| Formula | Space group | Functional | Remark | Result |
|---|---|---|---|---|
| triclinic SrV₂(P₂O₇)₂ | P1̄ | r2SCAN+U | - | elastic constant (C11) 152 GPa; elastic constant (C12) 50.5 GPa; elastic constant (C13) 47.5 GPa; elastic constant (C22) 187 GPa; elastic constant (C23) 52.1 GPa; elastic constant (C33) 115 GPa |
| monoclinic Ge₃As₂P | C2/m | r2SCAN+rVV10 | - | elastic constant (C46) 18.3 GPa |
| triclinic C₉H₇I₂Mo | P1̄ | r2SCAN+rVV10 | - | elastic constant (C45) -2.8 GPa; elastic constant (C46) -1.5 GPa; elastic constant (C56) 3.2 GPa |
| NbNi2Pt6 | C2/m | r2SCAN | - | elastic constant (C46) 0.9 GPa |
| orthorhombic Pd₂Ga | Pnma | r2SCAN | - | elastic constant (C44) 54.6 GPa; elastic constant (C55) 36.7 GPa; elastic constant (C66) 68.9 GPa |
| monoclinic TiAu₆In | C2/m | r2SCAN | - | elastic constant (C44) 41.0 GPa; elastic constant (C55) 29.6 GPa; elastic constant (C66) 42.8 GPa; elastic constant (C15) -14.4 GPa; elastic constant (C25) -3.4 GPa; elastic constant (C35) 6.3 GPa |
| tetragonal ordered Mg₀.₂Zn₀.₈Pt | P4/mmm | r2SCAN | - | elastic constant (C11) 310 GPa; elastic constant (C12) 95.3 GPa; elastic constant (C13) 156 GPa; elastic constant (C33) 223 GPa; elastic constant (C44) 87.5 GPa; elastic constant (C66) 63.9 GPa |
| triclinic SrZnCo(PO₄)₂ | P1̄ | r2SCAN+U | - | elastic constant (C11) 175 GPa; elastic constant (C12) 69.9 GPa; elastic constant (C13) 67.9 GPa; elastic constant (C22) 109 GPa; elastic constant (C23) 63.1 GPa; elastic constant (C33) 147 GPa |
| C11H14BrKN4O2Pt | C2/m | r2SCAN+rVV10 | elastically unstable | elastic constant (C44) 1.1 GPa; elastic constant (C55) 6.5 GPa; elastic constant (C66) -0.2 GPa; elastic constant (C15) 11.0 GPa; elastic constant (C25) -0.8 GPa; elastic constant (C35) 0.8 GPa |
| monoclinic La₄Ni₂N | C2/m | r2SCAN | - | elastic constant (C11) 62.3 GPa; elastic constant (C12) 37.2 GPa; elastic constant (C13) 34.6 GPa; elastic constant (C22) 81.7 GPa; elastic constant (C23) 52.8 GPa; elastic constant (C33) 93.2 GPa |
| triclinic CaMoO₃(SeO₃) | P1̄ | r2SCAN | - | elastic constant (C45) 2.1 GPa; elastic constant (C46) 4.6 GPa; elastic constant (C56) 3.3 GPa |
| monoclinic ordered AgGa₀.₅Al₀.₅ | C2/c | r2SCAN | - | elastic constant (C46) 0.4 GPa |
| Zn2GaSiAs4 | I-42m | r2SCAN | - | elastic constant (C11) 98.1 GPa; elastic constant (C12) 56.6 GPa; elastic constant (C13) 58.4 GPa; elastic constant (C33) 105 GPa; elastic constant (C44) 46.7 GPa; elastic constant (C66) 16.0 GPa |
| Ba2CoAgN | P4/mmm | r2SCAN | - | elastic constant (C11) 96.1 GPa; elastic constant (C12) 25.8 GPa; elastic constant (C13) 17.9 GPa; elastic constant (C33) 194 GPa; elastic constant (C44) 18.6 GPa; elastic constant (C66) 15.6 GPa |
| rhombohedral Nb₂Ru₃Sn₂ | R3m | r2SCAN | - | elastic constant (C11) 333 GPa; elastic constant (C12) 150 GPa; elastic constant (C13) 136 GPa; elastic constant (C33) 327 GPa; elastic constant (C44) 87.2 GPa; elastic constant (C14) 1.5 GPa |
| CuSeO4·5H2O | P-1 | r2SCAN+rVV10 | - | elastic constant (C11) 72.3 GPa; elastic constant (C12) 35.5 GPa; elastic constant (C13) 28.6 GPa; elastic constant (C22) 68.6 GPa; elastic constant (C23) 22.8 GPa; elastic constant (C33) 44.9 GPa |
| monoclinic Ba₄IrAg₂ | C2/m | r2SCAN | - | elastic constant (C46) 0.4 GPa |
| monoclinic Mg₂RhGe₂ | C2/m | r2SCAN | - | elastic constant (C46) 6.7 GPa |
| cubic MgZrAgAu | F4̄3m | r2SCAN | - | elastic constant (C11) 142 GPa; elastic constant (C12) 101 GPa; elastic constant (C44) 58.8 GPa |
| orthorhombic Ba₂InSnS₅ | Cmc2₁ | r2SCAN+rVV10 | - | elastic constant (C11) 101 GPa; elastic constant (C12) 33.7 GPa; elastic constant (C13) 31.8 GPa; elastic constant (C22) 55.1 GPa; elastic constant (C23) 27.8 GPa; elastic constant (C33) 58.0 GPa |
| monoclinic Ta₅Ni | C2/m | r2SCAN | - | elastic constant (C11) 282 GPa; elastic constant (C12) 190 GPa; elastic constant (C13) 146 GPa; elastic constant (C22) 276 GPa; elastic constant (C23) 160 GPa; elastic constant (C33) 313 GPa |
| monoclinic HfSi₂O₆ | C2/c | r2SCAN | - | elastic constant (C44) 47.2 GPa; elastic constant (C55) 54.5 GPa; elastic constant (C66) 93.5 GPa; elastic constant (C15) 2.9 GPa; elastic constant (C25) -5.3 GPa; elastic constant (C35) -15.8 GPa |
| trigonal Dy₂O₂S (dysprosium oxysulfide) | P3̄m1 | r2SCAN | - | elastic constant (C11) 224 GPa; elastic constant (C12) 97.3 GPa; elastic constant (C13) 82.4 GPa; elastic constant (C33) 218 GPa; elastic constant (C44) 85.1 GPa; elastic constant (C14) 4.6 GPa |
| rhombohedral La₃Ni₇Ru₂ | R3̄m | r2SCAN | - | elastic constant (C11) 194 GPa; elastic constant (C33) 199 GPa |